DFT results

When CsK$_2$MgF$_5$ in #71 is calculated with r2SCAN, the computed min. direct gap is 6.94 eV.